Simulation summary

With HSE06, we obtain for a random alloy of ZrS0.519Te1.481 (space group P-3m1, No. 164) a calculated band gap of 0.2 eV.

With r2SCAN, we obtain for Ni2RhPt (space group I4/mmm) a unscreened plasma energy of free electrons of 6.74 eV, a least unscreened plasma energy over polarisations of 6.32 eV, a plasmonic quality −ε1/ε2 at 633 nm of 0.70, a sunlight absorbed by an opaque piece of 25 %, a daylight through a 10 nm film of 17 % and a width of hyperbolic range of 0.00 eV.